DFT results

When orthorhombic potassium copper telluride K2Cu2Te5 (Cmcm) is calculated with r²SCAN, the ΔHf is -0.5 eV per atom.

When rhombohedral diyttrium tritelluride (Y2Te3) (R-3m) is calculated with r²SCAN+rVV10, the basal-plane hole effective mass is 1.5 m_e and the hole eff. mass (c direction) is 0.29 m_e.

When rhombohedral manganese chromium oxide Mn3CrO6 (R-3) is calculated with r²SCAN+U, the calculated energy band gap is 0.7 eV.

We ran r²SCAN on Al4As3Sb (Pmm2) (at 3 GPa) (remark: without LO-TO splitting) and found that its ω_max(Γ) is 395 cm^-1.

We ran r²SCAN on tetragonal nickel gallium germanide Ni6GaGe (P4/mmm) and found that its ε2 at 3 eV excluding the intraband (Drude) term is 8.7 and its ε2 at 5 eV excluding the intraband (Drude) term is 7.8.

We ran r²SCAN+rVV10 shifted to the HSE06 gap on monoclinic potassium lead bismuth selenide KPbBiSe3 (P2_1/m) and found that its calculated absorption onset energy minus bandgap is 0.36 eV, its threshold energy for direct absorption of 10 per micrometer is 2.26 eV, its absorption coefficient at 589 nm from direct transitions is 3.4 per μm and its limiting efficiency of a 0.5-micrometre-thick solar cell based on the direct absorption spectrum is 20.3 %.

We ran PBEsol+DMFT at 600 K with a fixed double counting on rhombohedral hafnium molybdenum carbide Hf2Mo2C3 (R-3m) (double counting: fixed, bands: pbesol, kelvin: 600) and found that its minimum of the magnetic-ion character at the VBM and at the CBM (DMFT, 0 if gapless or if the gap is set by a wide band) is 0.00 %.

When monoclinic SbS2 (C2/m) is calculated with HSE06+SOC, the intrinsic Seebeck coefficient at 900 K is 61 μV/K.

We ran PET-OMAD-S (machine-learned potential) on monoclinic AgAlGaS3Br (Pm) (2/2 superlattice) and found that its polycrystalline shear modulus in the Voigt-Reuss-Hill approximation is 16.17 GPa, its E_VRH is 41.90 GPa, its VRH Poisson's ratio is 0.295, its aggregate compressional wave velocity VP is 3.777 km/s, its transverse sound velocity vt of the polycrystalline aggregate is 2.036 km/s and its θD from elastic constants is 237.4 K.

When PbSnO3/La0.5Y0.5ScO3 on NdScO3(001) is calculated with a dielectric-dependent hybrid+SOC (remark: this method failed a lab check: barrier for electrons), the electron barrier from the first layer into the second layer is 2.610 eV.

When n-type carriers in orthorhombic Ba2OBr2 (Ibam) is calculated with HSE06+SOC, the peak thermoelectric power factor per relaxation time at 300 K for a thermopower magnitude of 100 μV/K or more is 3.3 ×10¹⁰ W/(m K² s) and the peak thermoelectric power factor per relaxation time at 600 K for a thermopower magnitude of 100 μV/K or more is 12 ×10¹⁰ W/(m K² s).

When Sc4CuZn (P4/mmm) is calculated with r²SCAN, the ε2 at 3 eV excluding the intraband (Drude) term is 8.9 and the ε2 at 5 eV excluding the intraband (Drude) term is 5.4.

When amorphous 89SiO2-11CaO (mol%) is calculated with r²SCAN+rVV10 (remark: a learned potential made the glass), the gravimetric density is 2.382 g/cm^3, the E is 65.217 GPa, the mean cation coordination number is 4.148, the average bond length d_avg is 1.732 Å and the energy of formation ΔEf is -3.003 eV per atom.

When cubic zinc tantalum nitride ZnTa2N4 (Fd-3m) is calculated with HSE, the calculated energy band gap is 1.2 eV.

When SrLa4Al4TiO15 (Pmma) is calculated with r²SCAN, the hole mass along the a-axis is 1.5 m_e, the effective mass of holes in the b direction is 3.2 m_e and the hole eff. mass (c direction) is 4.2 m_e.

When rhombohedral thallium zinc cobalt sulfide TlZn8Co15S32 (R-3m) is calculated with r²SCAN, the bulk modulus K is 111 GPa.

When monoclinic strontium vanadium tungsten oxide Sr2VWO6 (C2/m) is calculated with r²SCAN+U, the V/N is 12 Å³/atom.

We ran HSE on trigonal barium yttrium silver fluoride BaYAgF6 (P-31c) and found that its calculated energy band gap is 5.2 eV.

We ran r²SCAN on amorphous Hf87Mg13 oxide (remark: a learned potential made the glass) and found that its static dielectric constant is 19.6.

We ran PET-OMAD-S (machine-learned potential) on tetragonal intermetallic NbW3 (P4/mmm) and found that its V/N is 16 Å³/atom.

We ran r²SCAN on orthorhombic intermetallic YZn5Ga2 (Immm) and found that its Y 4d electron count per atom (filled states) is 2.4, its mean energy of the filled yttrium 4d states measured from the Fermi level is -2.50 eV, its Zn 3d electron count per atom (filled states) is 10, its mean energy of the filled zinc 3d states measured from the Fermi level is -7.90 eV, its Ga 4s electron count per atom (filled states) is 1.5 and its mean energy of the filled gallium 4s states measured from the Fermi level is -7.22 eV.

When monoclinic Sr2AcSbO6 (P2_1/c) is calculated with r²SCAN, the average QTAIM charge of Sr is 1.61 e, the average QTAIM charge of Ac is 2.24 e, the average QTAIM charge of Sb is 3.02 e and the average QTAIM charge of O is -1.41 e.

When cubic intermetallic ScCo2Sn (Pm-3m) is calculated with PBEsol+DMFT, the largest persistent d-electron local moment in the paramagnet is 0.389 Bohr magnetons, the largest instantaneous d-electron local moment is 1.405 Bohr magnetons and the quasiparticle mass enhancement factor m*/mb is 1.714.

We ran r²SCAN+U on quadruple perovskite BiCu3Cr4O12 (Im-3) and found that its bulk modulus K is 225 GPa.

We ran r²SCAN on PdPt2S3 (P42/mmc) and found that its ΔHf is -0.5 eV per atom.

When monoclinic calcium gallium niobium oxide CaGaNbO5 (C2/c) is calculated with r²SCAN, the calculated energy band gap is 3.5 eV.

We ran r²SCAN and r²SCAN+rVV10 on K2HgSnSe4 (I-42m) (remark: signs depend on the cell's orientation) and found that its linear EO (Pockels) coefficient r63 is 2.03 pm/V and its linear EO (Pockels) coefficient r41 is 1.71 pm/V.

When rhombohedral thallium plutonium titanium sulfide Tl4Pu3TiS8 (R-3m) is calculated with r²SCAN+rVV10, the average QTAIM atomic volume of Tl is 29.4 Å³, the average QTAIM atomic volume of Pu is 20.2 Å³, the average QTAIM atomic volume of Ti is 10.7 Å³ and the average QTAIM atomic volume of S is 27.2 Å³.

We ran r²SCAN on rhombohedral CaMg2TeO6 (R3) and found that its distance between the nearest tellurium and oxygen atoms is 1.94 Å, its distance between the nearest magnesium and oxygen atoms is 2.00 Å and its distance between the nearest calcium and oxygen atoms is 2.23 Å.

When cubic Ca3PBr3 (Pm-3m) is calculated with HSE, the lowest zone-center optical phonon frequency (negative if imaginary) is 42.81 cm^-1.

When cubic LiSr4B3N6 (Im-3m) is calculated with LDA, the calculated energy band gap is 1.9 eV.

We ran r²SCAN with HSE06 band edges on Mo3Ir on amorphous SiO2 (remark: a learned potential made the glass; doubtful) and found that its φBp is 4.97 eV.